First-principles data

When CdAl4As4Se (R3m) is calculated with HSE06, the calculated least direct gap is 2.34 eV, the calculated band gap with spin-orbit coupling is 2.13 eV, the density is 4.16 g/cm³ and the energy above competing phases is 13 meV/atom.